DFT results

With r2SCAN+U, we obtain for CsU2O6 [P-1] a shortest U–O distance of 1.93 Å and a shortest Cs–O distance of 3.08 Å.